{"formula": "Al6RhNi3", "sg": "No. 38", "xc": "r²SCAN", "volume of the conventional unit cell (Z = 2) [Å³]": 256.6, "volume per atom [Å³]": 12.83}
{"formula": "L12 Ni3Fe", "sg": "Pm-3m", "xc": "r2SCAN-L", "unit-cell volume (Z = 1) [Å³]": 43.79}